Calculated properties

PBEsol predicts that tetragonal BiGa₂Ge (space group #122) has a volume per atom of 26.9 Å³/atom.
r2SCAN gives Bi2MgHfO6 (space group R3) a ΔE_hull of 39 meV per atom, a cohesive energy (E_coh) of 5.31 eV/atom, a ρ_calc of 8.78 g/cm^3 and an energy of formation including the spin-orbit interaction of -2.244 eV/atom.
HSEsol predicts that tetragonal NiOs₂PdSn₄Ta₄ (space group #82) (remark: doubtful) has a harmonic average of the effective mass of holes over crystal directions of 0.739 mₑ.
HSE06 gives Al4AsP3 (space group P-43m) a computed bandgap of 1.96 eV.
r2SCAN+rVV10 predicts that monoclinic SiC₂N₆H₁₂F₆ (bis(guanidinium) hexafluorosilicate) (space group #12) has a formation energy from the elements of -1.20 eV/atom.
r2SCAN gives rhombohedral Ca₆O₁₅Rh₅ (space group #155) a ΔE_hull of 79 meV per atom, a cohesive energy (E_coh) of 5.14 eV/atom and a ρ_calc of 5.12 g/cm^3.
r2SCAN+U gives triclinic CrCuLa₂O₆ (space group #2) a largest site-resolved magnetic moment of 1.70 μ_B, a saturation magnetic polarisation J_s of 0.00 T and a magnetic energy difference ΔE = E_other − E_FM (lowest-energy other order) of -192 meV per magnetic atom.
r2SCAN + SOC predicts that tetragonal Br₅Cs₂SeTa (space group #107) has a spin splitting ΔE_VB of 0.00 meV and a conduction band spin-splitting energy of 0.00 meV.
r2SCAN+rVV10 predicts that triclinic C₁₄H₈AgN₃O₃ (space group #2) has a number of 2p electrons per nitrogen atom in filled states of 3.0, a centroid of the occupied N 2p PDOS (E_VBM = 0) of -5.71 eV, a number of 1s electrons per hydrogen atom in filled states of 0.7 and a centroid of the occupied H 1s PDOS (E_VBM = 0) of -6.41 eV.
r2SCAN gives Cu2MgSiSe4 (space group Pmn21) an optical permittivity ε_opt of 7.04, a lowest Γ-point optical vibrational wavenumber of 45 cm⁻¹, a maximum zone-center phonon frequency with LO-TO splitting of 433 cm⁻¹ and a polar coupling factor 1/ε(∞) − 1/ε(0) of 0.0307.
SevenNet-0 (machine-learned potential) gives Hf2Ti3Rh (space group R-3m) a shear modulus (VRH average) of 13.52 GPa, a Young's modulus (Voigt–Reuss–Hill average) of 39.22 GPa, an elastic tensor component C11 of 136.3 GPa, an elastic tensor component C12 of 116.2 GPa, an elastic tensor component C13 of 132.8 GPa and an elastic tensor component C33 of 208.7 GPa.
HSE06 predicts that the (010) surface of AcLaS4 (space group Cm) (12.9 Å film) has a surface energy σ of 0.58 J m⁻².
r2SCAN predicts that rhombohedral CaGeSi (space group #166) has a shear modulus G of 39.6 GPa, an elastic modulus of 98.0 GPa, a Poisson coefficient of 0.24, a ρ_calc of 3.47 g/cm^3, a bulk modulus of 61.0 GPa and an A_U of 0.55.
r2SCAN gives tetragonal HfO₈PbSi₂ (space group #119) a lowest optical phonon frequency at Γ (imaginary shown as negative) of 132.0 cm⁻¹, an average lattice thermal conductivity at 300 K of 12.25 W m-1 K-1, an in-plane (⊥ c) lattice thermal conductivity at 300 K of 11.82 W m-1 K-1, a c-axis lattice thermal conductivity at 300 K of 13.12 W m-1 K-1 and a direction-averaged lattice contribution to the thermal conductivity at 300 K with every element isotopically pure of 12.30 W m-1 K-1.
r2SCAN predicts that monoclinic Co₂In₅La₄ (space group #10) has a number of 5s electrons per indium atom in filled states of 1.2, an occupied In 5s band center relative to the Fermi level of -5.29 eV, a number of 5p electrons per indium atom in filled states of 2.0 and an occupied In 5p band center relative to the Fermi level of -1.96 eV.
r2SCAN gives La2AgSn (space group Fm-3m) a total magnetic moment per atom of 0.24 μB per atom.
r2SCAN with HSE06 band edges predicts that H at an interstitial site (Hᵢ) in tetragonal BCuO₂ (space group #122) (in the growth that favours it most) has a formation energy ΔE_f with the Fermi level at the center of the bandgap of 2.43 eV.
HSE06 predicts that hexagonal AuO₂Rh (space group #194) has a computed bandgap of 1.71 eV.
r2SCAN gives monoclinic FNb₃O₇ (space group #8) an elastic tensor component C11 of 399 GPa, an elastic tensor component C12 of 159 GPa, an elastic tensor component C13 of 67.9 GPa, an elastic tensor component C22 of 383 GPa, an elastic tensor component C23 of 74.2 GPa and an elastic tensor component C33 of 274 GPa.
r2SCAN with HSE06 band edges predicts that Sn-site In (In_Sn) in orthorhombic Ag₂GeS₄Sn (space group #31) has an ε(+1/0) − E_v of 0.73 eV, an E_c − ε(+1/0) of 1.46 eV, an ε(0/-1) − E_v of 0.94 eV and an E_c − ε(0/-1) of 1.25 eV.
r2SCAN predicts that Fe4Ni3 (space group I4/mmm) has a largest site-resolved magnetic moment of 2.94 μ_B, a saturation magnetic polarisation J_s of 1.96 T, a Fermi-level spin polarization magnitude of 56 % and a magnetic energy difference ΔE = E_other − E_FM (lowest-energy other order) of 33 meV per magnetic atom.
r2SCAN predicts that DyAl3(BO3)4 (space group R32) has a vibrational free energy at 50 K of 109 meV per atom, a vibrational free energy at 100 K of 108 meV per atom, a vibrational free energy at 200 K of 104 meV per atom, a vibrational free energy at 298 K of 94 meV per atom, a vibrational free energy at 600 K of 37 meV per atom and a vibrational free energy at 1000 K of -89 meV per atom.
r2SCAN+rVV10 shifted to the HSE06 gap predicts that rhombohedral Br₁₂PdY₇ (space group #148) has a real part of the refractive index at 589 nm with the electric field perpendicular to c of 1.80 and a n (E ∥ c, λ = 589 nm) of 1.93.
r2SCAN+U predicts that GaV3O9 (space group C2/c) has a compression modulus of 44 GPa.